Simulation summary

r²SCAN run on tantalum rhenium carbide Ta4ReC4 in I4/m finished: magnetic moment = 0.00 μB/formula unit
HSE run on Co-Ni compound CoNi3 in P-6m2 finished: magnetic moment = 4.46 μB/formula unit
GGA-PBEsol run on Y-Ir-Co compound Y2IrCo in P4/mmm finished: magnetic moment = 0.46 μB/formula unit
r²SCAN run on AcN2 in C2/c finished: magnetic moment = 0.00 μB/formula unit
r²SCAN run on tantalum dinitride (TaN2) in P2_1/c finished: magnetic moment = 0.00 μB/formula unit
r2SCANh run on Ti7Si16TeO48 in P2 finished: magnetic moment = 0.00 μB/formula unit
revPBE+D3 run on Fe3Al in Fm-3m finished: magnetic moment = 5.86 μB/formula unit
HSEsol run on V6WO12 in R-3 (remark: other calculations of this phase find no net moment) finished: magnetic moment = 12.00 μB/formula unit
r2SCAN+rVV10 run on mercury cadmium oxide Hg2CdO2 in C2/m finished: magnetic moment = 0.00 μB/formula unit
r²SCAN run on Ni4Sn7As6 in R-3 finished: magnetic moment = 0.00 μB/formula unit
r²SCAN run on Ag(AsF6)F in Imma finished: magnetic moment = 0.00 μB/formula unit
HSE run on CuRh(SO4)2 in C2/m finished: magnetic moment = 0.00 μB/formula unit
r²SCAN run on molybdenum phosphide Mo2P3 in P-6m2 finished: magnetic moment = 0.00 μB/formula unit
GGA-PBEsol run on CeIn3 in Pm-3m (remark: in its own antiferromagnetic order) finished: magnetic moment = 0.00 μB/formula unit
r2SCAN+rVV10 run on scandium rhodium bromide Sc2RhBr2 in I4/mmm (remark: the magnetic order is undecided) finished: magnetic moment = 0.18 μB/formula unit
r²SCAN run on Ni-Zn-Ga compound Ni14ZnGa in Amm2 finished: magnetic moment = 8.50 μB/formula unit